Crystal & Space group & Theory & Remark & Result \\
\hline
GeSn$_{5}$N$_{8}$ & Pm & PET-OMAD-S+D3(BJ) (machine-learned potential) & - & unit cell volume 211.8 Å³; number of formula units Z 1 \\
Li2RhGa & F-43m & DFT-PBEsol & - & unit cell volume 210.1 Å³; number of atoms in the cell 16 \\
HfTiTaNbN$_{4}$ & P2/m & DFT-PBE & - & unit cell volume 86.53 Å³; number of formula units Z 1 \\
Ta$_{2}$NbAu & P4/mmm & DFT-r2SCAN & - & unit cell volume 71.00 Å³; number of formula units Z 1 \\
PbO$_{2}$ & Pnnm & HISS & - & volume of the unit cell (6 atoms) 80.57 Å³ \\
antiperovskite Mn$_{3}$ZnN & Pm-3m & PET-OMat-S (machine-learned potential) & - & unit cell volume (Z = 1) 54.81 Å³ \\
MnFe$_{2}$Pt$_{3}$ & P4/mmm & DFT-HSE06 & not the ground state & unit cell volume 88.83 Å³; number of atoms in the cell 6 \\
Mg$_{3}$Cd$_{3}$Sb$_{4}$ & P-42m & DFT-PBE & - & cell volume V 312.3 Å³; number of formula units Z 1; volume per atom 31.23 Å³ \\